Calculated properties

| formula | space group | theory | result |
|---|---|---|---|
| monoclinic Au5 Co2 Fe2 Ni3 | Cm | r²SCAN | volume of the unit cell 336.1 Å³; number of atoms in the cell 24 |
| SnSiGe2 | P-4m2 | MS2 | unit cell volume 98.54 Å³; number of atoms in the cell 4 |
| orthorhombic Lu3 Ni1 | Pnma | GGA-PBE | conventional cell volume 384.3 Å³; number of formula units Z 4 |
| CsSm2CuSe4 | Cmcm | r²SCAN | volume of the conventional unit cell 911.4 Å³; number of atoms in the cell 32; volume per atom 28.48 Å³ |
| tetragonal Al1 B1 Cu2 Se4 | I$\bar{4}$2m | HSE | volume of the unit cell 309.6 Å³; number of atoms in the cell 16 |
| Na2Ba2In | I4/mmm | r²SCAN | cell volume 431.7 Å³; number of formula units Z 2; volume per atom 43.17 Å³ |
| Rb3GaP2 | C2/c | PET-OMat-S (machine-learned potential) | cell volume (24 atoms) 1016 Å³; volume per atom 42.35 Å³ |
| triclinic Ag2 S3 Se1 Sn1 Sr1 | P1 | GGA-PBEsol | conventional cell volume (Z = 1) 190.0 Å³; volume per atom 23.76 Å³ |